Within RPBE, Co₄Fe₃Pt (I4/mmm, No. 139) (remark: another spin order may be lower) is found to have a magnetic moment of 15.03 μB/formula unit.

Within WC, Fe₄GaIr₂Sn (P-4m2, No. 115) (remark: another spin order may be lower) is found to have a magnetic moment of 10.21 μB/formula unit.

CrF3 (R-3c) was studied in DFT (r2SCAN), where its magnetic moment equals 0.00 μB/formula unit.

Within DFT (r2SCAN), magnesium selenite (Pnma, No. 62) is found to have a magnetic moment of 0.00 μB/formula unit.

Mg3SbAs (P21/m) was studied in r2SCAN+rVV10, where its magnetic moment equals 0.00 μB/formula unit.

sodium perruthenate (I4₁/a, No. 88) was studied in DFT (r2SCAN), where its magnetic moment equals 0.00 μB/formula unit.

monoclinic MnSb2S4 (C2/m) was studied in r2SCAN+rVV10 (remark: other calculations of this phase find no net moment), where its magnetic moment equals 5.00 μB/formula unit.

Within DFT (r2SCAN), O₆PbRuSr₂ (C2/m, No. 12) (remark: another spin order may be lower) is found to have a magnetic moment of 2.00 μB/formula unit.